Q: What does r²SCAN+U give for V2Sc2O7 [No. 227]?
A: The enthalpy of formation is -3.09 eV per atom.

Task: estimate the DFT-r2SCAN result for WBiY2O8 [No. 65].
Answer: W–O nearest-neighbor distance 1.91 Å, Bi–O nearest-neighbor distance 2.12 Å and Y–O nearest-neighbor distance 2.20 Å

Q: What does r²SCAN+U+rVV10 give for VK2Cl4F2 [No. 12]?
A: The per-atom electron population of the occupied K(3p) states is 6.0, the VBM-referenced center of mass of the occupied K 3p partial DOS is -11.42 eV, the per-atom electron population of the occupied V(3d) states is 3.0, the VBM-referenced center of mass of the occupied V 3d partial DOS is -2.93 eV, the per-atom electron population of the occupied Cl(3p) states is 5.5 and the VBM-referenced center of mass of the occupied Cl 3p partial DOS is -1.54 eV.

Task: estimate the DFT-PBEsol result for GdHgGa [P63/mmc] (+2% uniaxial strain along [1-100], other dimensions held).
Answer: magnetization M 2.47 Bohr magnetons per atom

Task: estimate the DFT-r2SCAN result for the Zr9S(1 1 3) surface [No. 70].
Answer: WF 3.36 eV

Task: estimate the r²SCAN+rVV10 result for a rhombohedral PdCoO2(0001)/trigonal GeO2(10-11) junction.
Answer: d_min (film–substrate) 1.96 Å

Q: What does DFT-r2SCAN give for Zn2MgBa3 [No. 123]?
A: The shear modulus is 14.0 GPa, the Young's modulus is 34.2 GPa, the Poisson's ratio is 0.22, the mass per unit volume is 4.31 g/cm3, the incompressibility K is 20.3 GPa and the universal anisotropy factor AU is 0.40.

Q: What does r²SCAN+U give for Zn3Cr4(PO4)6 [P-1]?
A: The E_above_hull is 0.0 meV/atom and the mass per unit volume is 4.05 g/cm3.